AlSc2In in Pmmm, on the lattice of MgSc2In / MACE-MPA-0 (machine-learned potential) / lowest optical phonon at the zone centre (negative if imaginary) 101.7 cm⁻¹
Bi4Sb2Se3 in P-3m1 / DFT-LDA / lowest optical phonon at the zone centre (negative if imaginary) -28.80 cm⁻¹
SrGeF in R-3m / r2SCAN meta-GGA / lowest optical phonon at the zone centre (negative if imaginary) 90.67 cm⁻¹
TaAu in Cmcm / r2SCAN meta-GGA / lowest optical phonon at the zone centre (negative if imaginary) 55.85 cm⁻¹
ordered In0.25Ga0.75P0.75As0.25 in Amm2 / DFT (PBEsol) / lowest optical phonon at the zone centre (negative if imaginary) 56.68 cm⁻¹
LuBiO3 in R-3 / DFT (PBEsol) / lowest optical phonon at the zone centre (negative if imaginary) 96.40 cm⁻¹ / mean electronic relative permittivity 5.628 / long-wavelength refractive index (mean over directions) 2.372 / birefringence (extraordinary less ordinary index) -0.063
cadmium oxide in P3m1 / r2SCAN meta-GGA / lowest optical phonon at the zone centre (negative if imaginary) 27.94 cm⁻¹
TiPt5 in Cmmm / DFT (PBEsol) / lowest optical phonon at the zone centre (negative if imaginary) 97.12 cm⁻¹
B5N2As2Sb in R3m / DFT (PBEsol) / lowest optical phonon at the zone centre (negative if imaginary) 68.64 cm⁻¹
L12 Ag3Mg in Pm-3m / DFT (PBEsol) / lowest optical phonon at the zone centre (negative if imaginary) 107.2 cm⁻¹
Cu10InSn in C2/m / DFT (PBEsol) / lowest optical phonon at the zone centre (negative if imaginary) 49.01 cm⁻¹
Cu6InSn in P-6m2 / MACE-MPA-0 (machine-learned potential) / lowest optical phonon at the zone centre (negative if imaginary) 73.84 cm⁻¹
GaAl3PSb3 in Cm / DFT (PBEsol) / lowest optical phonon at the zone centre (negative if imaginary) 46.82 cm⁻¹
RbIO3 in Pmn21 / HSE06 hybrid DFT / lowest optical phonon at the zone centre (negative if imaginary) -25.31 cm⁻¹
C54 RuAl2, (001) biaxial strain, ε = -3% / DFT (PBEsol) / lowest optical phonon at the zone centre (negative if imaginary) 139.0 cm⁻¹
Na3AuO in Pm-3m, (001) biaxial strain, ε = +2% / DFT (PBEsol) / lowest optical phonon at the zone centre (negative if imaginary) 73.39 cm⁻¹
HfPdAgAl in F-43m / SevenNet-0 (machine-learned potential) / lowest optical phonon at the zone centre (negative if imaginary) 88.14 cm⁻¹
AgNi3Al4 in Cmmm / HSE06 hybrid DFT / lowest optical phonon at the zone centre (negative if imaginary) 103.0 cm⁻¹
SrCuPF in P4/nmm, at the lattice parameters of SrCuAsF / HSE06 hybrid DFT / lowest optical phonon at the zone centre (negative if imaginary) 57.95 cm⁻¹
Ru2PdPtO8 in Immm / PET-OMat-S (machine-learned potential) / lowest optical phonon at the zone centre (negative if imaginary) 95.28 cm⁻¹
ordered In0.2Al0.8P0.8Sb0.2 in R3m / GAM / lowest optical phonon at the zone centre (negative if imaginary) 47.84 cm⁻¹
TlFeB2O6 in R-3 / r2SCAN meta-GGA (remark: not the ground state) / lowest optical phonon at the zone centre (negative if imaginary) 140.6 cm⁻¹
CrLi8 in I4/mmm, at the lattice parameters of CrAu8 / DFT (PBEsol) / lowest optical phonon at the zone centre (negative if imaginary) 144.6 cm⁻¹
Zn2GaPN4 in I-4, +2% biaxial strain in the (001) plane / r2SCAN meta-GGA / lowest optical phonon at the zone centre (negative if imaginary) 172.4 cm⁻¹
lead sesquioxide in P2_1/c, [100] axis strained by +3%, remaining dimensions unchanged / DFT (PBEsol) / lowest optical phonon at the zone centre (negative if imaginary) 35.47 cm⁻¹
Pb2SrHf2O7 in I4/mmm / HSE06 hybrid DFT / lowest optical phonon at the zone centre (negative if imaginary) -103.7 cm⁻¹
ordered CaIn1.5Ga0.5Te4 in Pm / HSE06 hybrid DFT / lowest optical phonon at the zone centre (negative if imaginary) 24.28 cm⁻¹
B4PAsSb2 in Pmm2 / SevenNet-l3i5 (machine-learned potential) / lowest optical phonon at the zone centre (negative if imaginary) 106.6 cm⁻¹
LaLiSTe in R-3m, (10-10) biaxial strain, ε = +0.75% / r2SCAN meta-GGA / lowest optical phonon at the zone centre (negative if imaginary) 52.93 cm⁻¹
HfZr2N in C2, -1% [100] uniaxial strain / DFT (PBEsol) / lowest optical phonon at the zone centre (negative if imaginary) 82.67 cm⁻¹
VNi in P2_1/m / r2SCAN meta-GGA / lowest optical phonon at the zone centre (negative if imaginary) 135.4 cm⁻¹
Cs2K2OCl2 in I4/mmm / vdW-DF-C09 / lowest optical phonon at the zone centre (negative if imaginary) 34.85 cm⁻¹